DFT results

When Ni$_{2}$ScY$_{5}$Zn$_{4}$ (space group C2/m, monoclinic) (biaxially strained by +2% in the (001) plane) is calculated with r2SCAN, the maximum first-shell bond length around scandium is 3.535 Å and the perpendicular strain ε$_{⊥}$ along the (001) normal is -1.382 %.
When O$_{2}$Sc (space group P$\bar{1}$, triclinic) (+2% strain applied along the [001] axis) is calculated with r2SCAN, the maximum first-shell bond length around scandium is 2.310 Å and the mean transverse strain ε$_{trans}$ is -0.649 %.